Calculated properties

orthorhombic intermetallic SrLa₃In₂ (space group Pmm2) | r2SCAN | normalized volume derivative of the magnetic moment, (V/M)(dM/dV) 0.73 | B 38.0 GPa